DFT results

r²SCAN gives GeV4Te4S4 (No. 216) a constant-volume heat capacity (Cv, 50 K) of 88 J/(mol K), a constant-volume heat capacity (Cv, 100 K) of 186 J/(mol K), a constant-volume heat capacity (Cv, 200 K) of 270 J/(mol K), a constant-volume heat capacity (Cv, 298 K) of 298 J/(mol K), a constant-volume heat capacity (Cv, 600 K) of 317 J/(mol K) and a constant-volume heat capacity (Cv, 1000 K) of 321 J/(mol K).
r2SCAN+rVV10 gives mercury(II) orthoborate (Hg3(BO3)2) (No. 167) a constant-volume heat capacity (Cv, 50 K) of 63 J/(mol K), a constant-volume heat capacity (Cv, 100 K) of 104 J/(mol K), a constant-volume heat capacity (Cv, 200 K) of 154 J/(mol K), a constant-volume heat capacity (Cv, 298 K) of 187 J/(mol K), a constant-volume heat capacity (Cv, 600 K) of 238 J/(mol K) and a constant-volume heat capacity (Cv, 1000 K) of 258 J/(mol K).
r²SCAN gives CrWSc (No. 74) an E_above_hull of 185 meV per atom, an atomization energy per atom of 4.98 eV per atom, an electronic DOS g(EF) of 1.00 per eV per atom, a bare Sommerfeld coefficient of 7.05 mJ/(mol K²), a crystal density of 8.95 g/cc and a formation energy E_f calculated with spin–orbit coupling (SOC) of 0.193 eV per atom.
r²SCAN predicts that Li3Pu3TaS8 (R-3m) has an E_above_hull of 62 meV per atom, an atomization energy per atom of 4.81 eV per atom, an electronic DOS g(EF) of 0.48 per eV per atom, a bare Sommerfeld coefficient of 16.9 mJ/(mol K²), a crystal density of 6.04 g/cc and a formation energy E_f calculated with spin–orbit coupling (SOC) of -1.719 eV per atom.
r²SCAN gives SrCuScSe3 (Cmcm) a constant-volume heat capacity (Cv, 50 K) of 55.2 J/(mol K), a constant-volume heat capacity (Cv, 100 K) of 107.4 J/(mol K), a constant-volume heat capacity (Cv, 200 K) of 136.8 J/(mol K), a constant-volume heat capacity (Cv, 298 K) of 143.4 J/(mol K), a constant-volume heat capacity (Cv, 600 K) of 148.2 J/(mol K) and a constant-volume heat capacity (Cv, 1000 K) of 148.8 J/(mol K).
r²SCAN predicts that Au5Sn with Pd substituted for 10 of the 20 Au atoms has a ΔV/V on formation from the elements of -6.76 %, a heat of formation (ΔH_form) of -0.274 eV/atom and an energy relative to the lowest-energy decomposition products of 0.052 eV/atom.
PET-OMAD-S (machine-learned potential) gives H-LaBO3 (P21/m) a lowest q = 0 optical phonon frequency ν_opt (minus sign if imaginary) of 57.03 cm-1, a linear CTE α_avg (300 K) of 8.718 ppm/°C, a Grüneisen constant γ at 300 K of 0.953, a Cp (300 K) of 88.25 J/(mol K) and a S_298.15 of 111.05 J/(mol K).
PBEsol+DMFT gives TiMoTaSe6 (P3m1) an electronic specific heat coefficient of 10.278 mJ/(mol K²).
r²SCAN gives AlCu6Si (No. 123) an E_above_hull of 22 meV per atom, an atomization energy per atom of 4.07 eV per atom, an electronic DOS g(EF) of 0.27 per eV per atom, a bare Sommerfeld coefficient of 5.12 mJ/(mol K²) and a crystal density of 7.66 g/cc.
r²SCAN predicts that Heusler InZrAu2 (No. 225) has a vibrational entropy at 50 K of 41.2 J/(mol K), a vibrational entropy at 100 K of 90.8 J/(mol K), a vibrational entropy at 200 K of 153.2 J/(mol K), a vibrational entropy at 298 K of 192.0 J/(mol K), a vibrational entropy at 600 K of 260.8 J/(mol K) and a vibrational entropy at 1000 K of 311.6 J/(mol K).
r²SCAN predicts that PdAg3F7 (No. 8) has a constant-volume heat capacity (Cv, 50 K) of 85 J/(mol K), a constant-volume heat capacity (Cv, 100 K) of 151 J/(mol K), a constant-volume heat capacity (Cv, 200 K) of 216 J/(mol K), a constant-volume heat capacity (Cv, 298 K) of 242 J/(mol K), a constant-volume heat capacity (Cv, 600 K) of 265 J/(mol K) and a constant-volume heat capacity (Cv, 1000 K) of 271 J/(mol K).
PET-MAD, harmonic, at constant volume, on a structure that the potential relaxed and DFT didn't predicts that Pt3Y2Si (No. 7) has a harmonic vibrational heat capacity at T = 298 K using a machine-learning force field (MLFF) of 141.6 J/(mol K).